DFT results

Task: estimate the optB88-vdW result for Hg$_3$Al$_3$S$_3$IBr$_2$ (P31m) (remark: doubtful: the cell and its end members may not have kept one structure).
Answer: ΔE$_{mix}$ vs. P3m1 HgAlSBr and P3m1 HgAlSI -5.682 meV per atom